Simulation summary

* TaW2MoP4 in Amm2: PBEsol+DMFT electronic specific heat coefficient 8.264 mJ/(mol K²)
* Sr2Rh5Sn4 in Fmmm: DFT (r2SCAN) formation energy relative to the convex hull 32 meV per atom, atomisation energy per atom 4.59 eV atom⁻¹, N(E_F) 0.46 per eV per atom, Sommerfeld parameter γ from the bare DOS at E_F 12.1 mJ/(mol K²), mass density 7.98 g/cm^3, ΔH_f (incl. SOC) -0.601 eV atom⁻¹
* ordered GaP0.25As0.75 in Pm: DFT (r2SCAN) lowest zone-centre optic mode frequency (negative when imaginary) 64.71 cm^-1, mean coefficient of linear thermal expansion at room temperature 6.082 ppm/°C, Grüneisen parameter at room temperature 0.812, molar heat capacity at constant pressure and 300 K 45.88 J/(mol K), entropy at 298.15 K 60.40 J/(mol K)
* Hf4In3C2 in P-6m2: r²SCAN, quasi-harmonic to first order, at constant pressure, with the electrons' part, if any constant-pressure heat capacity C_p at room temperature computed with the r2SCAN functional 199.8 J/(mol K)
* In15SnO24 in C2: DFT (r2SCAN) formation energy relative to the convex hull 5 meV per atom, atomisation energy per atom 4.52 eV atom⁻¹, N(E_F) 0.03 per eV per atom, Sommerfeld parameter γ from the bare DOS at E_F 2.8 mJ/(mol K²), mass density 7.01 g/cm^3, ΔH_f (incl. SOC) -1.832 eV atom⁻¹
* Ag2SiP2 in I-42d, element: Ag: r²SCAN, harmonic, at constant volume harmonic heat capacity C_V at 298 K (r2SCAN) 110.0 J/(mol K)
* MgPd2In3 in Cmcm: DFT (r2SCAN) formation energy relative to the convex hull 18 meV per atom, atomisation energy per atom 3.36 eV atom⁻¹, N(E_F) 0.22 per eV per atom, Sommerfeld parameter γ from the bare DOS at E_F 3.12 mJ/(mol K²), mass density 7.76 g/cm^3
* Pt2Mo-type MoNi2: DFT (PBEsol) lowest zone-centre optic mode frequency (negative when imaginary) 161.2 cm^-1, mean coefficient of linear thermal expansion at room temperature 8.199 ppm/°C, Grüneisen parameter at room temperature 1.938, molar heat capacity at constant pressure and 300 K 71.67 J/(mol K), entropy at 298.15 K 85.77 J/(mol K)
* TaW2Ti in Imm2: PBEsol+DMFT electronic specific heat coefficient 8.676 mJ/(mol K²)
* ordered Zr0.5Ti0.5Si2(100) surface in Pmma, slab thickness = 3.6 Å: PBEsol+DMFT electronic specific heat coefficient 4.002 mJ/(mol K²)
* Ag2Br13 in P-1: r²SCAN+rVV10 atomisation energy per atom 1.79 eV atom⁻¹, N(E_F) 0.32 per eV per atom, Sommerfeld parameter γ from the bare DOS at E_F 11.4 mJ/(mol K²), mass density 4.75 g/cm^3
* CaCo4P2 in P4_2/mnm: DFT (r2SCAN) formation energy relative to the convex hull 94 meV per atom, atomisation energy per atom 4.49 eV atom⁻¹, N(E_F) 0.73 per eV per atom, Sommerfeld parameter γ from the bare DOS at E_F 12.04 mJ/(mol K²), mass density 6.34 g/cm^3